Q: What does DFT (r2SCAN) give for WH2 [Fm-3m]?
A: The ρ is 14.56 g cm⁻³, the cohesive energy is 3.87 eV per atom and the Fermi-level density of states is 0.30 per eV per atom.

Task: estimate the DFT (r2SCAN) result for Nd2UO6 [P-3m1].
Answer: mean atomic volume 14 Å³ per atom

Task: estimate the DFT (r2SCAN) result for AuGa9 [R32].
Answer: net magnetization 0.0 μB per atom

Task: estimate the DFT (r2SCAN) result for LuRu3Si2 [P6/mmm] (no spin).
Answer: mean atomic volume 16 Å³ per atom

Q: What does DFT-PBEsol give for HfAl3 [Fmmm]?
A: The mean atomic volume is 17 Å³ per atom.

Task: estimate the DFT-PBEsol result for half-Heusler TiPdGe.
Answer: electron effective mass m* 1.13 m_e

Task: estimate the PBE+D3(BJ) result for Al3PSbAs [Pmm2] (1 + 1 superlattice).
Answer: hole conductivity effective mass (directional harmonic mean) 0.316 m_e

Q: What does r2SCAN+rVV10 give for RbCuBr2 [I4/mcm]?
A: The enthalpy of formation is -1.1 eV per atom.

Task: estimate the DFT (r2SCAN) result for TiAl3-type TaPd3.
Answer: minimum over directions of the r2SCAN phonon-limited resistivity ρ at 300 K 8.94 uOhm cm, ρ_max/ρ_min over crystal directions in r2SCAN 1.38, phonon contribution to the resistivity at 77 K (Ziman formula, r2SCAN meta-GGA) 1.64 uOhm cm, r2SCAN phonon-limited TCR at 300 K 0.36 % per K, Drude relaxation time at 300 K 23.9 fs and plasma energy ħω_p (r2SCAN) 4.56 eV

Q: What does r2SCAN+U give for PbLa2MnO6 [R3]?
A: The ρ is 7.34 g cm⁻³.

Task: estimate the DFT-PBEsol result for L11 PtCu [R-3m] (+3% uniaxial strain along [0001]).
Answer: wavenumber of the lowest-lying optical phonon at the Brillouin zone centre (negative if imaginary) 102.6 cm^-1, phonon-induced electrical resistivity parallel to the basal plane at 300 K 3.008 uOhm cm, phonon contribution to the c-axis resistivity at 300 K 4.632 uOhm cm, electron-phonon coupling constant λ 0.156 and mean free path of electrons at 300 K 25.52 nm

Task: estimate the DFT (r2SCAN) result for MgMn4BeAs4 [I-42m].
Answer: mean atomic volume 20 Å³ per atom

Q: What does DFT-PBEsol give for rock salt barium monotelluride (-0.75% uniaxial strain along [001])?
A: The wavenumber of the lowest-lying optical phonon at the Brillouin zone centre (negative if imaginary) is 94.07 cm^-1, the lattice thermal conductivity (κxx + κyy + κzz)/3 at 300 K is 8.202 W/(m K), the lattice contribution to the thermal conductivity normal to the c axis at 300 K is 7.878 W/(m K), the κL,c(300 K) is 8.849 W/(m K) and the κl,avg (300 K, no isotope scattering) is 8.428 W/(m K).

Task: estimate the DFT (r2SCAN) result for CaGdCrO4 [Aem2].
Answer: ρ 6.12 g cm⁻³, formation energy ΔEcp relative to the most competing phases 34 meV atom⁻¹ and cohesive energy 6.13 eV per atom

Q: What does PBEsol give for Si: the Si(001) surface with 2 F and 1 Si added, structure c6ad65?
A: The energy relative to the initial configuration is -0.33 eV.

Task: estimate the revPBE+D3(BJ) result for GaAlN2 [R3m].
Answer: mean atomic volume 11 Å³ per atom

Task: estimate the PET-OMAD-S (machine-learned potential) result for HfTaN2 [P-6m2].
Answer: wavenumber of the lowest-lying optical phonon at the Brillouin zone centre (negative if imaginary) 113.9 cm^-1

Q: What does DFT (r2SCAN) give for aluminium oxide [R3m]?
A: The calculated bandgap is 4.8 eV.
Experimentally, Al2O3 (phase not stated) has a band gap of 8.8 eV (approximate).

Q: What does DFT (r2SCAN) give for potassium hexafluorobismuthate(V) [P4_2/mcm]?
A: The net magnetization is 0.0 μB per atom.

Task: estimate the MACE-MPA-0 (machine-learned potential) result for AuCuSn2 [P-3m1].
Answer: wavenumber of the lowest-lying optical phonon at the Brillouin zone centre (negative if imaginary) 72.40 cm^-1

Q: What does r2SCAN+U give for Cs4Rb3Fe2F11 [I4/mmm]?
A: The ρ is 4.45 g cm⁻³ and the formation energy ΔEcp relative to the most competing phases is 7 meV atom⁻¹.

Task: estimate the PBEsol+D3(BJ) result for a free-standing 2D crystal of gallium(II) selenide (two layers, turned 180°, Se over Ga).
Answer: binding energy per unit area between the two layers 0.459 J/m2

Q: What does DFT-PBEsol give for LiAlC [F-43m] (remark: doubtful)?
A: The static dielectric constant is 13.

Task: estimate the DFT (r2SCAN) result for NaRhO3 [Pnma].
Answer: net magnetization 0.4 μB per atom